DFT results

## film of cubic HfO$_{2}$(110) (distorted by relaxation) on tetragonal MoO$_{2}$(100)
r²SCAN+rVV10 results
remark: it rests on a soft mode; an idealized interface; this method failed its lab check
inverse interface capacitance with both electronic and lattice screening: 1.7 m²/F
interface contribution to EOT (relaxed ions): 0.6 Å